Simulation summary

DFT (r2SCAN) gives La2CuPN (space group P21/m) a C$_{46}$ of 0.5 GPa.
r²SCAN+rVV10 gives OsC$_6$N$_4$H$_8$Cl$_4$ (space group P$\bar{1}$) a C$_{44}$ of 10.0 GPa, a C$_{55}$ of 13.2 GPa, a C$_{66}$ of 5.5 GPa, a C$_{14}$ of 2.3 GPa, a C$_{15}$ of -0.5 GPa and a C$_{16}$ of -1.9 GPa.
DFT (r2SCAN) gives Rh$_3$Ir (space group I4/mmm) a C$_{11}$ of 493 GPa, a C$_{12}$ of 214 GPa, a C$_{13}$ of 217 GPa, a C$_{33}$ of 491 GPa, a C$_{44}$ of 221 GPa and a C$_{66}$ of 219 GPa.
r²SCAN+rVV10 predicts that K$_2$SnTe$_3$ (space group Cmce) has a C$_{11}$ of 44.2 GPa, a C$_{12}$ of 7.7 GPa, a C$_{13}$ of 8.4 GPa, a C$_{22}$ of 34.3 GPa, a C$_{23}$ of 12.0 GPa and a C$_{33}$ of 33.5 GPa.
DFT (r2SCAN) gives Zr$_3$InN (space group C2/m) a C$_{44}$ of 84.7 GPa, a C$_{55}$ of 52.8 GPa, a C$_{66}$ of 77.5 GPa, a C$_{15}$ of -1.5 GPa, a C$_{25}$ of -18.1 GPa and a C$_{35}$ of -0.4 GPa.
r²SCAN+rVV10 gives La$_8$SiAs$_5$ (space group I$\bar{4}$) a C$_{11}$ of 121 GPa, a C$_{12}$ of 37.0 GPa, a C$_{13}$ of 39.0 GPa, a C$_{33}$ of 121 GPa, a C$_{44}$ of 28.0 GPa and a C$_{66}$ of 28.1 GPa.
DFT (r2SCAN) predicts that BaZr4(PO4)6 (space group R-3) has a C$_{15}$ of -2.6 GPa.
DFT (r2SCAN) gives Ni$_4$CuSb (space group C2/m) a C$_{44}$ of 91.6 GPa, a C$_{55}$ of 55.5 GPa, a C$_{66}$ of 80.7 GPa, a C$_{15}$ of 26.8 GPa, a C$_{25}$ of 6.9 GPa and a C$_{35}$ of -22.9 GPa.